Calculated properties

r²SCAN+rVV10 gives Rb5KAt6 (space group C2/m) an energy of formation of -1.51 eV/atom. r²SCAN+rVV10 gives K2AgIrBr6 (space group P-3m1) an energy of formation of -1.00 eV/atom. PET-OMat-S (machine-learned potential) predicts that the Ta-Co compound Ta$_7$Co (space group I4/mmm, No. 139) has an energy of formation of 0.00 eV/atom. r²SCAN+rVV10 gives sodium strontium indium chloride (NaSr$_2$InCl$_8$) (space group P2/m, No. 10) an energy of formation of -2.25 eV/atom.